{"compound": "ThIBr", "space_group": "P3m1", "method": "r²SCAN+rVV10", "EFG asymmetry parameter η at the Th site": 0.00, "EFG asymmetry parameter η at the I site": 0.00}
{"compound": "Hf4MnIr3", "space_group": "I4/mmm", "method": "r2SCAN", "EFG asymmetry parameter η at the Hf site": 0.85, "Hf NQCC (absolute value) [MHz]": 472, "maximum hafnium nuclear quadrupole resonance (NQR) frequency [MHz]": 93.2}
{"compound": "Mg12RhCu6", "space_group": "Im-3", "method": "r2SCAN", "EFG asymmetry parameter η at the Cu site": 0.94, "Cu NQCC (absolute value) [MHz]": 7.27, "maximum copper nuclear quadrupole resonance (NQR) frequency [MHz]": 4.14}
{"compound": "VNiPt6", "space_group": "P4/mmm", "method": "r2SCAN", "EFG asymmetry parameter η at the V site": 0.00, "nickel electric field gradient (Vzz) [×10²¹ V/m²]": -9.61, "EFG asymmetry parameter η at the Ni site": 0.00}
{"compound": "L11 CoPt", "space_group": "R-3m", "method": "r2SCAN", "EFG asymmetry parameter η at the Co site": 0.00}
{"compound": "CsNa3Pa4O12", "space_group": "Im-3", "method": "r2SCAN", "EFG asymmetry parameter η at the Pa site": 0.00, "oxygen electric field gradient (Vzz) [×10²¹ V/m²]": -0.35, "EFG asymmetry parameter η at the O site": 0.53, "O NQCC (absolute value) [MHz]": 0.218, "maximum oxygen nuclear quadrupole resonance (NQR) frequency [MHz]": 0.062}
{"compound": "VNiPt2", "space_group": "I4/mmm", "method": "r2SCAN", "EFG asymmetry parameter η at the V site": 0.46, "nickel electric field gradient (Vzz) [×10²¹ V/m²]": -3.65, "EFG asymmetry parameter η at the Ni site": 0.07}
{"compound": "HfAuZn", "space_group": "P63/mmc", "method": "r2SCAN", "EFG asymmetry parameter η at the Hf site": 0.00, "zinc electric field gradient (Vzz) [×10²¹ V/m²]": 7.73, "EFG asymmetry parameter η at the Zn site": 0.00}
{"compound": "CuOs2F12", "space_group": "P-1", "method": "r²SCAN+U+rVV10", "EFG asymmetry parameter η at the Cu site": 0.99, "Cu NQCC (absolute value) [MHz]": 132, "maximum copper nuclear quadrupole resonance (NQR) frequency [MHz]": 76.2}